Formula & Symmetry & Theory & Result \\
\hline
NbMoO2 & Pm & DFT-r2SCAN & unit-cell volume 455.4 Å³; number of atoms in the cell 36; volume per atom 12.65 Å³ \\
AgCu$_2$GaTe$_4$ (silver copper gallium telluride) & Amm2, orthorhombic & DFT-r2SCAN & unit-cell volume (Z = 2) 440.8 Å³; volume per atom 27.55 Å³ \\
In$_3$SnBi intermetallic & P2$_1$/m, monoclinic & DFT-HSE06 & unit-cell volume 285.1 Å³; number of formula units Z 2 \\
Pd$_2$AgSi$_4$ (palladium silver silicide) & R$\bar{3}$m, rhombohedral & DFT-r2SCAN & unit-cell volume (hexagonal axes, 21 atoms) 349.2 Å³; volume per atom 16.63 Å³ \\
PbSi3C2Ge2 & Cm & DFT-PBEsol & unit-cell volume 286.0 Å³; number of atoms in the cell 16 \\
Ge5SnN8 & Pm & DFT-r2SCAN & unit-cell volume 182.0 Å³; number of formula units Z 1 \\
Zn$_2$PBr & R3m, rhombohedral & BLYP+D3 & unit-cell volume (hexagonal axes, 12 atoms) 288.7 Å³ \\
Ba4N2Cl5 & Immm & vdW-DF3-opt2 & unit-cell volume (22 atoms) 629.9 Å³ \\
Ag$_2$CdSiS$_3$Te & P1, triclinic & DFT-HSE06 & unit-cell volume (8 atoms) 197.6 Å³ \\
Si7C & P-4m2 & MEAM (force field) & unit-cell volume (8 atoms) 140.4 Å³; volume per atom 17.55 Å³ \\
PbGeSeTe & R3m & DFT (LDA) & unit-cell volume (hexagonal axes, 12 atoms) 316.8 Å³; volume per atom 26.40 Å³ \\
ZrZn$_2$Sb (zirconium zinc antimonide) & I$\bar{4}$m2, tetragonal & DFT-HSE06 & unit-cell volume (8 atoms) 149.3 Å³ \\
RbMo3S3 & P63/m & DFT-r2SCAN & unit-cell volume (Z = 2) 317.4 Å³; volume per atom 22.67 Å³ \\
CuGaGe$_2$P$_4$ & I$\bar{4}$, tetragonal & r²SCAN+rVV10 & unit-cell volume 306.9 Å³; number of atoms in the cell 16 \\
CsLiPuTe$_3$ (cesium lithium plutonium telluride) & Cmcm, orthorhombic & r²SCAN+rVV10 & unit-cell volume 861.1 Å³; number of atoms in the cell 24; volume per atom 35.88 Å³ \\
Mg3IrO5 & Pmmm & DFT-r2SCAN & unit-cell volume 95.13 Å³; number of atoms in the cell 9 \\